Simulation summary

Calculations on C40 TaGe2 with r2SCAN+rVV10 yield a width of the hyperbolic range of photon energy of 0.00 eV, a chroma C* of 2, a lightness L* of 80, a redness a* of -2, a yellowness b* of 1 and a least plasma energy over polarisations of 3.80 eV.
With DFT (r2SCAN), we obtain for Ca3IrSi3 (space group Cmcm) a width of the hyperbolic range of photon energy of 0.03 eV, a chroma C* of 4, a lightness L* of 73, a redness a* of -3, a yellowness b* of 3 and a least plasma energy over polarisations of 1.54 eV.
With DFT (r2SCAN), we obtain for Ca2Zn17 (space group R-3m) a width of the hyperbolic range of photon energy of 0.00 eV, a chroma C* of 3, a lightness L* of 86, a redness a* of -2, a yellowness b* of -2 and a least plasma energy over polarisations of 4.89 eV.
Calculations on Li6Cu16Si7 (space group Fm-3m) with DFT (r2SCAN) yield a width of the hyperbolic range of photon energy of 0.00 eV, a chroma C* of 8, a lightness L* of 73, a redness a* of 8, a yellowness b* of -2 and a least plasma energy over polarisations of 3.98 eV.
Calculations on CaNiIn4 (space group Cmcm) with r2SCAN+rVV10 yield a width of the hyperbolic range of photon energy of 0.00 eV, a chroma C* of 3, a lightness L* of 84, a redness a* of 1, a yellowness b* of 2 and a least plasma energy over polarisations of 4.22 eV.
Calculations on Hf4C3N (space group R-3m) with DFT (r2SCAN) yield a width of the hyperbolic range of photon energy of 0.00 eV, a chroma C* of 8, a lightness L* of 62, a redness a* of -4, a yellowness b* of -7 and a least plasma energy over polarisations of 3.71 eV.
Calculations on Zr6NiGa2 (space group P-62m) with DFT (r2SCAN) yield a width of the hyperbolic range of photon energy of 0.00 eV, a chroma C* of 2, a lightness L* of 79, a redness a* of 0.00, a yellowness b* of 2 and a least plasma energy over polarisations of 2.38 eV.